{"formula": "Cu1 Ga1 Mg1 Pt1", "sg": "F-43m", "xc": "GGA-PBEsol", "lowest optical phonon at the zone centre (negative if imaginary) [cm⁻¹]": 94.07}
{"formula": "Ca1 P2", "sg": "P2₁/c", "case": "free holes", "xc": "r²SCAN with spin–orbit coupling", "remark": "The undoped crystal's own electrons and holes change the coefficient by 10 μV/K or more up to 10¹⁸ per cm³ at 900 K, and the second set's often at heavier doping and lower temperature too. Those values hang on the gap, and on giving electrons and holes the same relaxation time. r2SCAN usually makes a gap too narrow. HSE06 gives these bands a gap of 1.52 eV", "highest power factor over relaxation time (300 K) [×10¹⁰ W/(m K² s)]": 4.5, "highest power factor over relaxation time (600 K) [×10¹⁰ W/(m K² s)]": 11, "highest power factor over relaxation time (900 K) [×10¹⁰ W/(m K² s)]": 18}
{"formula": "Mo3 Ta4 W1", "sg": "P4/mmm", "xc": "GGA-PBEsol", "density of states within about 0.2 eV of the Fermi level [states/eV per atom]": 0.642}
{"formula": "Ba1 F10 Ti2", "sg": "C2/c", "case": "gallium substituting for titanium", "xc": "HSE", "remark": "further charges may be stable", "transition level above valence band (+1/-1) [eV]": 2.00, "transition level below conduction band (+1/-1) [eV]": 4.20}